Simulation summary

Si6GeCSn4 [C2], ε_biax = +2.4% in the (001) plane, all other strains zero; r2SCAN; lowest ω_opt(Γ) (< 0 if imaginary) 74.37 cm^-1
Co2CaBa2O6 [R-3m]; r2SCAN+U (remark: has imaginary modes; without LO-TO splitting); top zone-centre optical mode 764 cm^-1